First-principles data

PBEsol+DMFT run on Ni8Al (space group I4/mmm) finished: electronic heat capacity coefficient γ = 80.874 mJ/(mol K²)
PBEsol+DMFT run on Mn2P2Sr (space group P-3m1, No. 164), using the CaMn2P2 cell parameters finished: electronic heat capacity coefficient γ = 57.75 mJ/(mol K²)
PBEsol+DMFT run on Ba2IrRh3Ga10 (space group Cm) finished: electronic heat capacity coefficient γ = 14.72 mJ/(mol K²)
PBEsol+DMFT run on PdW3 (space group Pm-3n, No. 223) finished: electronic heat capacity coefficient γ = 9.148 mJ/(mol K²)
PBEsol+DMFT run on InPd2Pt3 (space group Fddd, No. 70), P = 5 GPa finished: electronic heat capacity coefficient γ = 8.472 mJ/(mol K²)
PBEsol+DMFT run on Co6ZnGaSi4 (space group P6/mmm) finished: electronic heat capacity coefficient γ = 33.32 mJ/(mol K²)
PBEsol+DMFT run on ordered Hf2Fe2AuRhAl0.5In1.5 (space group Fmm2, No. 42) finished: electronic heat capacity coefficient γ = 65.120 mJ/(mol K²)
PBEsol+DMFT run on Ag3Ni5 (space group Fmmm, No. 69), under uniaxial strain of -1.2% in the [100] direction finished: electronic heat capacity coefficient γ = 128.56 mJ/(mol K²)
PBEsol+DMFT run on V5Si (space group Cmmm), at 3 GPa finished: electronic heat capacity coefficient γ = 17.490 mJ/(mol K²)
PBEsol+DMFT run on Nb4SbSe8 (space group F-43m, No. 216), (001)-oriented surface, slab thickness = 5.3 Å finished: electronic heat capacity coefficient γ = 50.15 mJ/(mol K²)
PBEsol+DMFT run on Ni2PdSn (space group P4/mmm, No. 123) finished: electronic heat capacity coefficient γ = 7.788 mJ/(mol K²)